Within DFT (r2SCAN), monoclinic Y2NiSn (space group P2_1/m) is found to have a N(E_F) including spin-orbit coupling of 0.36 per eV per atom.

Within DFT (r2SCAN), hexagonal BaMg2Pt3 (space group P6/mmm) is found to have a N(E_F) including spin-orbit coupling of 0.40 per eV per atom.

Within DFT (r2SCAN), tetragonal RhPdPt2 (space group P4/mmm) is found to have a N(E_F) including spin-orbit coupling of 1.26 per eV per atom.

monoclinic LaHfCuAs3 (space group P2_1/m) was studied in DFT (r2SCAN), where its N(E_F) including spin-orbit coupling equals 0.38 per eV per atom.

orthorhombic Ti3FeIr2GaAl2 (space group Amm2) was studied in DFT (r2SCAN), where its N(E_F) including spin-orbit coupling equals 0.30 per eV per atom.

orthorhombic CoNi3Ir2 (space group Fddd) was studied in DFT (r2SCAN), where its N(E_F) including spin-orbit coupling equals 0.95 per eV per atom and its cohesive energy with SOC equals 5.17 eV/atom.

Within DFT (r2SCAN), monoclinic Ca2Au2Ga (space group C2/m) is found to have a N(E_F) including spin-orbit coupling of 0.55 per eV per atom.

orthorhombic Y2IrAuGa4 (space group Amm2) was studied in DFT (r2SCAN), where its N(E_F) including spin-orbit coupling equals 0.36 per eV per atom.

Within DFT (r2SCAN), tetragonal La2Rh4Bi3Sb (space group P-4m2) is found to have a N(E_F) including spin-orbit coupling of 0.58 per eV per atom.

K3Ce3PuS8 (space group R-3m) was studied in r2SCAN+rVV10, where its N(E_F) including spin-orbit coupling equals 0.88 per eV per atom.

tetragonal Sc2TaMn5B2 (space group P4/mbm) was studied in DFT (r2SCAN), where its N(E_F) including spin-orbit coupling equals 0.47 per eV per atom and its cohesive energy with SOC equals 4.66 eV/atom.

Within DFT (r2SCAN), monoclinic Sc6SnS3 (space group P2_1/m) is found to have a N(E_F) including spin-orbit coupling of 0.51 per eV per atom.